First-principles data

According to r2SCAN+rVV10, TlHgCl3 (Pnma) has a unit cell volume of 536.2 Å³ and a number of formula units Z of 4.

At the GGA-PBE level, rock-salt beryllium sulfide shows a cell volume V (Z = 4) of 99.16 Å³.

At the rVV10 level, C4H20B4Cl2N2O6 (P-1) shows a unit cell volume of 355.4 Å³ and a number of formula units Z of 1.

According to r²SCAN, ZrGa3 (I4/mmm) has a volume of the unit cell of 137.5 Å³, a number of atoms in the cell of 8 and a volume per atom of 17.19 Å³.

According to PET-OMAD-S (machine-learned potential), YInAl4N6 (Cm) has a unit cell volume of 291.2 Å³ and a number of atoms in the cell of 24.

According to r²SCAN, Sc2MgAu4Sn (R-3m) has a unit cell volume (hexagonal axes, 24 atoms) of 455.0 Å³ and a volume per atom of 18.96 Å³.

At the HSE level, Mg3HgTe4 (P-43m) shows a unit cell volume of 273.0 Å³, a number of formula units Z of 1 and a volume per atom of 34.13 Å³.

At the r²SCAN level, ordered Mg0.5Hg0.5O (R-3m) shows a volume of the unit cell (hexagonal axes, 12 atoms) of 160.0 Å³.

According to r²SCAN, ZnPbSe2 (P4/mmm) has a unit cell volume of 98.22 Å³, a number of atoms in the cell of 4 and a volume per atom of 24.55 Å³.

At the r²SCAN level, LuAP (LuAlO3) (R32) shows a unit cell volume (hexagonal axes) of 329.0 Å³, a number of atoms in the cell of 30 and a volume per atom of 10.97 Å³.

According to PET-MAD-S 1.6 (machine-learned potential), MoRh6Sn (P4/mmm) has a unit cell volume (8 atoms) of 116.3 Å³.

According to r²SCAN, BaHfSb2 (R-3m) has a volume of the conventional unit cell (hexagonal axes, 12 atoms) of 388.0 Å³ and a volume per atom of 32.33 Å³.

According to GGA-PBEsol, ScHfAg4 (P4/mmm) has a unit cell volume of 107.8 Å³ and a number of formula units Z of 1.

At the r²SCAN level, lanthanum ferrite (LaFeO3) (Imma) shows a unit cell volume of 244.4 Å³ and a number of formula units Z of 4.

According to r²SCAN, Ag3Cu (R-3m) has a unit-cell volume (hexagonal axes) of 191.3 Å³ and a number of atoms in the cell of 12.

According to PET-MAD-S 1.6 (machine-learned potential), Si2CGe (Cm) has a cell volume of 127.8 Å³ and a number of atoms in the cell of 8.